* CsTbZnSe3 (Cmcm, #63), Zn antisite on the Tb site: r2SCAN+rVV10 with HSE06 band edges emission width at 300 K (electron capture at charge 0) 0.50 eV